DFT results

Cu4AgAl (space group C2/m) by PBEsol+D3(BJ) → DOS within ~0.2 eV of EF 0.297 states/eV per atom
YGa (space group Cmcm), +2% uniaxial strain along [100], other dimensions held by HSE06 → DOS within ~0.2 eV of EF 0.617 states/eV per atom, Fermi-surface average of vF 3.316 10⁵ m/s, E(ε) − E(0) 3.477 meV/atom, stress along the uniaxial loading direction (positive for tension) 2.278 GPa
Y2ZnSi (space group P4/mmm) by r²SCAN (remark: doubtful) → DOS within ~0.2 eV of EF 0.420 states/eV per atom
CuHf2Bi3 (space group P-4m2) by r²SCAN → DOS within ~0.2 eV of EF 0.551 states/eV per atom
Sc5RhIn4 (101) (space group P4/mmm), film 12.5 angstroms in thickness by LDA → DOS within ~0.2 eV of EF 0.885 states/eV per atom, highest spin moment of any atom 0.193 Bohr magnetons
MnAu5 (space group Cmmm) by r²SCAN → DOS within ~0.2 eV of EF 0.335 states/eV per atom, spin polarization near EF -18.39 %, isotropic shear modulus μ (Hill approximation) 22.37 GPa, Young's modulus (Voigt–Reuss–Hill average) 63.78 GPa, highest spin moment of any atom 4.450 Bohr magnetons, Voigt-Reuss-Hill Poisson ratio ν_VRH 0.425
TiV4W (space group F-43m) by LDA → DOS within ~0.2 eV of EF 1.558 states/eV per atom
Ag4Al3, (100) film, about 11 Å thick ({211} on the underlying cubic axes) by HSE12s (remark: doubtful) → DOS within ~0.2 eV of EF 0.378 states/eV per atom
BaGa2Si2 (space group P-3m1), on the lattice of BaAl2Si2 by HISS+SOC → DOS within ~0.2 eV of EF 0.089 states/eV per atom
Nb4ReMo (space group Cmmm) by PBEsol → DOS within ~0.2 eV of EF 0.567 states/eV per atom
Hf2Ir (space group I4/mcm) by HSE06 → DOS within ~0.2 eV of EF 0.658 states/eV per atom
MgAgSn (space group F-43m), (110) surface, 4.6 Å film by r2SCAN+SOC (remark: doubtful) → DOS within ~0.2 eV of EF 0.535 states/eV per atom
AuSn2 (space group Pnnm) by HSE06 → DOS within ~0.2 eV of EF 0.251 states/eV per atom
HfTi3C2As2 (space group P3m1) by r2SCAN+rVV10 → DOS within ~0.2 eV of EF 0.631 states/eV per atom
TaVMo2 (space group C2/m) by r2SCAN+D3(BJ)-ATM+SOC → DOS within ~0.2 eV of EF 0.811 states/eV per atom, Fermi-surface average of vF 5.322 10⁵ m/s
TiPtAl2 (space group P4/mmm) by PBEsol → DOS within ~0.2 eV of EF 0.366 states/eV per atom, Fermi-surface average of vF 3.714 10⁵ m/s, isotropic shear modulus μ (Hill approximation) 62.73 GPa, Young's modulus (Voigt–Reuss–Hill average) 165.2 GPa, C11 211.4 GPa, C12 106.0 GPa
Sr3MgIn2, slab cut parallel to the (110) plane, with a thickness of about 9 Å by SOGGA → DOS within ~0.2 eV of EF 1.028 states/eV per atom
Mn2Fe2Co (space group Fmmm) by HSE06 → DOS within ~0.2 eV of EF 0.365 states/eV per atom, spin polarization near EF -46.14 %, highest spin moment of any atom 3.587 Bohr magnetons
MnAl2Pb (space group P6_3/mmc) by r2SCAN-L → DOS within ~0.2 eV of EF 0.794 states/eV per atom, spin polarization near EF -52.41 %
L12 TaIr3 (311), film 4.7 angstroms in thickness by PBEsol → DOS within ~0.2 eV of EF 0.885 states/eV per atom
Y2Co2CIn2 (space group C2/m) by PBEsol → DOS within ~0.2 eV of EF 0.637 states/eV per atom
La2AgCu (space group Fm-3m) by r2SCAN+SOC → DOS within ~0.2 eV of EF 0.817 states/eV per atom, Fermi-surface average of vF 4.301 10⁵ m/s
ScV2B6 (10-10) (space group P6/mmm), film 18.1 angstroms in thickness by MVS → DOS within ~0.2 eV of EF 0.269 states/eV per atom
W2SnP (space group P4mm) by HSEsol → DOS within ~0.2 eV of EF 0.400 states/eV per atom, Fermi-surface average of vF 5.252 10⁵ m/s, isotropic shear modulus μ (Hill approximation) 129.8 GPa, Young's modulus (Voigt–Reuss–Hill average) 318.1 GPa, C11 346.9 GPa, C12 137.0 GPa